Calculated properties

RuPdZnPb (space group P4mm) | LDA | cell volume: 62.72 Å³ | number of atoms in the cell: 4
pseudobrookite-type magnesium dititanate | r²SCAN+rVV10 | cell volume (32 atoms): 360.0 Å³ | volume per atom: 11.25 Å³
K3BrCl2F6 (space group C2/m) | HSE06 | cell volume: 570.2 Å³ | number of atoms in the cell: 24 | volume per atom: 23.76 Å³
A15 trichromium silicide | PBEsol | cell volume: 88.97 Å³ | number of formula units Z: 2 | volume per atom: 11.12 Å³
RaIn2H6 (space group R3m) | PBEsol | cell volume (hexagonal axes, 27 atoms): 523.8 Å³
NH6AsO4 (ammonium dihydrogen arsenate) (space group I-42d) | B3LYP | cell volume: 480.5 Å³ | number of formula units Z: 4
Ba2AgTaO5 (space group I4/mmm) | r2SCAN | cell volume: 597.2 Å³ | number of formula units Z: 4 | volume per atom: 16.59 Å³
Mn2GaGe (space group I4mm) | HSE06 | cell volume: 137.4 Å³ | number of atoms in the cell: 8 | volume per atom: 17.18 Å³
PtCu7 (space group Fm-3m) | r2SCAN | cell volume: 385.0 Å³ | number of formula units Z: 4
SrCa4O5 (space group R-3m) | HSE06 | cell volume (hexagonal axes): 432.9 Å³ | number of atoms in the cell: 30 | volume per atom: 14.43 Å³
Ge2C3 (space group C2/m) | HSE06 | cell volume (20 atoms): 214.2 Å³ | volume per atom: 10.71 Å³
CaYNH2 (space group P-6m2) | PBE+D3(BJ) | cell volume: 104.5 Å³ | number of formula units Z: 1